Simulation summary

When CsCeCu2Cl8 (C2/m) is calculated with r2SCAN+U, the electron effective mass m_n* (density of states) is 4.6 m_0, the effective density of states for electrons at T = 300 K is 2.5e+20 per cm³, the ΔE to next CB (same spin) is 0.02 eV, the valence-band density-of-states effective mass is 21 m_0, the valence band effective density of states N_v at 300 K is 2.4e+21 per cm³ and the valence-band separation E_v1 − E_v2 within the VBM spin channel is 0.69 eV.
We ran DFT-r2SCAN on NaSrMg2F7 (Imma) and found that its electron effective mass m_n* (density of states) is 0.54 m_0, its effective density of states for electrons at T = 300 K is 1e+19 per cm³, its energy offset of the second conduction band from the first is 1.79 eV, its m_h* is 17 m_0, its valence-band density-of-states effective mass is 17 m_0 and its valence band effective density of states N_v at 300 K is 1.8e+21 per cm³.
When KNaGeF6 (Pnma) is calculated with DFT-r2SCAN, the electron effective mass m_n* (density of states) is 0.65 m_0, the effective density of states for electrons at T = 300 K is 1.3e+19 per cm³, the energy offset of the second conduction band from the first is 1.00 eV, the m_h* is 14 m_0, the valence-band density-of-states effective mass is 14 m_0 and the valence band effective density of states N_v at 300 K is 1.3e+21 per cm³.
We ran r2SCAN+rVV10 on Cs3K2AgCl6 (C2/m) and found that its electron effective mass m_n* (density of states) is 0.45 m_0, its effective density of states for electrons at T = 300 K is 7.5e+18 per cm³, its energy offset of the second conduction band from the first is 1.65 eV, its valence-band density-of-states effective mass is 20 m_0, its valence band effective density of states N_v at 300 K is 2.2e+21 per cm³ and its valence-band separation E_v1 − E_v2 is 0.09 eV.
We ran r2SCAN+rVV10 on InGaAl2Br8 (P-3m1) and found that its electron effective mass m_n* (density of states) is 0.83 m_0, its effective density of states for electrons at T = 300 K is 1.9e+19 per cm³, its energy offset of the second conduction band from the first is 0.75 eV, its m_h* is 4.4 m_0, its valence-band density-of-states effective mass is 6.1 m_0 and its valence band effective density of states N_v at 300 K is 3.8e+20 per cm³.
We ran r2SCAN+rVV10 on Na3CuSnSe4 (P2_1/c) and found that its electron effective mass m_n* (density of states) is 0.25 m_0, its effective density of states for electrons at T = 300 K is 3.1e+18 per cm³, its energy offset of the second conduction band from the first is 0.49 eV, its m_h* is 2.8 m_0, its valence-band density-of-states effective mass is 3.3 m_0 and its valence band effective density of states N_v at 300 K is 1.5e+20 per cm³.
When Rh2S3 (R-3) is calculated with DFT-r2SCAN, the electron effective mass m_n* (density of states) is 1.6 m_0, the effective density of states for electrons at T = 300 K is 5.1e+19 per cm³, the energy offset of the second conduction band from the first is 0.00 eV, the m_h* is 1.5 m_0, the valence-band density-of-states effective mass is 7.0 m_0 and the valence band effective density of states N_v at 300 K is 4.7e+20 per cm³.
We ran r2SCAN+rVV10 on Cs2RbSb2Cl9 (P-3m1) and found that its electron effective mass m_n* (density of states) is 2.5 m_0, its effective density of states for electrons at T = 300 K is 9.7e+19 per cm³, its energy offset of the second conduction band from the first is 0.00 eV, its m_h* is 0.98 m_0, its valence-band density-of-states effective mass is 1.2 m_0 and its valence band effective density of states N_v at 300 K is 3.5e+19 per cm³.
When Rb6SrBr8 (R-3) is calculated with r2SCAN+rVV10, the electron effective mass m_n* (density of states) is 0.39 m_0, the effective density of states for electrons at T = 300 K is 6.1e+18 per cm³, the energy offset of the second conduction band from the first is 1.35 eV, the m_h* is 18 m_0, the valence-band density-of-states effective mass is 22 m_0 and the valence band effective density of states N_v at 300 K is 2.5e+21 per cm³.
We ran DFT-r2SCAN on FrAgF6 (R-3m) and found that its electron effective mass m_n* (density of states) is 8.2 m_0, its effective density of states for electrons at T = 300 K is 5.9e+20 per cm³, its energy offset of the second conduction band from the first is 0.00 eV, its m_h* is 5.4 m_0, its valence-band density-of-states effective mass is 15 m_0 and its valence band effective density of states N_v at 300 K is 1.5e+21 per cm³.
We ran r2SCAN+rVV10 on Pb3SnTe4 (Pm-3m) and found that its electron effective mass m_n* (density of states) is 0.37 m_0, its effective density of states for electrons at T = 300 K is 5.7e+18 per cm³, its energy offset of the second conduction band from the first is 0.00 eV, its m_h* is 0.044 m_0, its valence-band density-of-states effective mass is 0.037 m_0 and its valence band effective density of states N_v at 300 K is 1.7e+17 per cm³.
We ran DFT-r2SCAN on KLaSi(CN2)4 (P21212) and found that its electron effective mass m_n* (density of states) is 8.3 m_0, its effective density of states for electrons at T = 300 K is 5.9e+20 per cm³, its energy offset of the second conduction band from the first is 0.00 eV, its m_h* is 4.1 m_0, its valence-band density-of-states effective mass is 4.5 m_0 and its valence band effective density of states N_v at 300 K is 2.4e+20 per cm³.